{"formula": "Pd3Se2", "sg": "No. 63", "xc": "r2SCAN", "magnetic moment [μB/formula unit]": 0.00}
{"formula": "CsInZr2O6", "sg": "No. 2", "xc": "r2SCAN", "net magnetic moment [μB per formula unit]": 0.00}
{"formula": "Ti2SnO6", "sg": "P-31m", "xc": "r2SCAN+rVV10", "total spin moment [μB per formula unit]": 0.00}
{"formula": "Hf5Fe4Al", "sg": "P4/mmm", "xc": "PBEsol", "remark": "another spin order may be lower", "total magnetic moment [μB/formula unit]": 0.99}
{"formula": "Zr4N5", "sg": "No. 12", "xc": "r2SCAN", "magnetic moment [μB/formula unit]": 0.00}
{"formula": "MnFe6Al5", "sg": "No. 65", "xc": "AM05", "remark": "other calculations of this phase find no net moment", "net moment per formula unit [μB]": 4.28}
{"formula": "LuRhF7", "sg": "No. 4", "xc": "r2SCAN", "total spin moment [μB/formula unit]": 1.00}
{"formula": "nickel niobate", "sg": "No. 12", "xc": "PBEsol", "remark": "other calculations of this phase find no net moment", "total spin moment per formula unit [μB]": 2.00}
{"formula": "Lu5GeS5", "sg": "C2/m", "xc": "r2SCAN", "total spin moment [μB per formula unit]": 0.00}
{"formula": "Fe6Ga2Al", "sg": "No. 12", "xc": "LDA", "net moment [μB per formula unit]": 13.54}
{"formula": "BeCrN2", "sg": "No. 160", "xc": "r2SCAN", "total magnetic moment [μB/formula unit]": 0.00}
{"formula": "Bi2CrIrO6", "sg": "No. 99", "xc": "PBE", "remark": "another spin order may be lower", "net magnetic moment [μB per formula unit]": 2.89}
{"formula": "HgPdCl6", "sg": "No. 148", "xc": "r2SCAN+rVV10", "magnetic moment [μB/formula unit]": 0.00}
{"formula": "TiTe3", "sg": "P4/mmm", "xc": "BLYP", "remark": "another spin order may be lower", "total magnetic moment [μB/formula unit]": 1.89}
{"formula": "KMn2Fe8GaAs4", "sg": "P2/m", "xc": "r2SCAN", "net magnetic moment [μB per formula unit]": 28.5}
{"formula": "SrPd4Al8", "sg": "I4/mmm", "xc": "r2SCAN+rVV10", "net magnetic moment per formula unit [μB]": 0.00}
{"formula": "ScNb2B6", "sg": "P6/mmm", "xc": "r2SCAN", "magnetic moment [μB/formula unit]": 0.00}
{"formula": "silver indium diselenide", "sg": "No. 160", "xc": "r2SCAN+rVV10", "magnetic moment per formula unit [μB]": 0.00}
{"formula": "Sc3CoCu2", "sg": "No. 65", "xc": "HSE12s", "magnetic moment [μB/formula unit]": 0.48}
{"formula": "strontium squarate", "sg": "No. 119", "xc": "r2SCAN", "magnetic moment [μB per formula unit]": 0.00}
{"formula": "Hf3ReRu2Si3", "sg": "Amm2", "xc": "r2SCAN+rVV10", "net magnetic moment [μB/formula unit]": 0.00}
{"formula": "alpha-ferrous orthosilicate", "xc": "r2SCAN+U", "net magnetic moment [μB per formula unit]": 0.00}
{"formula": "indium oxyfluoride", "sg": "No. 70", "xc": "r2SCAN", "magnetic moment per formula unit [μB]": 0.00}
{"formula": "MnOF", "sg": "No. 31", "xc": "r2SCAN+U", "net magnetic moment [μB per formula unit]": 4.00}